Calculated properties

Crystal  Symmetry  Case  Theory  Least direct gap at the points calculated [eV]  Calculated gap bowing [eV]
Bi2O2Te0.75Se0.25  I4/mmm  randomly mixed alloy  HSE06  1.83  -0.58